Within SevenNet-l3i5 (machine-learned potential), B2Al2N3As (Pmm2) (remark: doubtful: it relaxed to a cell whose proportions differ from the given one's by over 8%) is found to have a lowest zone-centre optic mode frequency (negative when imaginary) of 73.99 1/cm.
Within DFT-PBEsol, orthorhombic RuAgCu2 (Pmm2) is found to have a lowest zone-centre optic mode frequency (negative when imaginary) of 70.00 1/cm, an e-ph coupling constant of 0.333 and an electron mean free path at 300 K of 9.139 nm.
rhombohedral Sr4SnS5 (R-3m) was studied in PET-MAD-S 1.6 (machine-learned potential), where its lowest zone-centre optic mode frequency (negative when imaginary) equals 19.03 1/cm.
Within PET-OMat-S (machine-learned potential), orthorhombic Zr2TiCo6Sn3 (Immm) is found to have a lowest zone-centre optic mode frequency (negative when imaginary) of 102.9 1/cm.
Within DFT (LDA), MgYPt2 (Fm-3m) is found to have a lowest zone-centre optic mode frequency (negative when imaginary) of 74.04 1/cm.
Within MACE-MPA-0 (machine-learned potential), cubic HfAgCu4 (F-43m) is found to have a lowest zone-centre optic mode frequency (negative when imaginary) of 90.11 1/cm.
Within DFT-PBEsol, orthorhombic AlB3P2As2 (Cmm2) (on the lattice of AlB3P2Sb2) is found to have a lowest zone-centre optic mode frequency (negative when imaginary) of 147.9 1/cm.
wurtzite zinc sulphide (P63mc) was studied in SG4, where its lowest zone-centre optic mode frequency (negative when imaginary) equals 65.50 1/cm, its relative permittivity ε_r (electronic contribution, averaged over directions) equals 5.954, its mean long-wavelength refractive index equals 2.440 and its refractive index difference n_e − n_o equals 0.026. Experimentally, ZnS (phase not stated) has a refractive index of 2.356 (Ag-activated). Experimentally, ZnS (wurtzite, P63mc) has a size of the birefringence of 0.02. Experimentally, ZnS (zincblende, F-43m) has an electronic permittivity of 5.35.
orthorhombic Ag4Zn2Ga (Cmmm) was studied in DFT-PBEsol, where its lowest zone-centre optic mode frequency (negative when imaginary) equals 64.61 1/cm.
tetragonal ZnZrNi2 (P4/mmm) (on the lattice of MgZrNi2) was studied in DFT (LDA), where its lowest zone-centre optic mode frequency (negative when imaginary) equals 109.1 1/cm.
Within rVV10, orthorhombic Au3SF2 (Immm) (+2.4% uniaxial strain along [100]) is found to have a lowest zone-centre optic mode frequency (negative when imaginary) of -115.1 1/cm.
Within DFT-r2SCAN, cubic Nb3Ru (Fm-3m) (at 10 GPa) is found to have a lowest zone-centre optic mode frequency (negative when imaginary) of 211.6 1/cm.
Within MACE-MPA-0 (machine-learned potential), orthorhombic Ir6NiRu (Cmmm) is found to have a lowest zone-centre optic mode frequency (negative when imaginary) of 85.64 1/cm.
Within DFT (LDA), tetragonal Ba2SrSnO (P4/mmm) is found to have a lowest zone-centre optic mode frequency (negative when imaginary) of 49.58 1/cm.
orthorhombic Au2Cu3AgIn2 (C222) was studied in DFT-r2SCAN, where its lowest zone-centre optic mode frequency (negative when imaginary) equals 41.02 1/cm.
Within DFT-r2SCAN, hexagonal Ti5Ta (P-62m) is found to have a lowest zone-centre optic mode frequency (negative when imaginary) of 82.27 1/cm.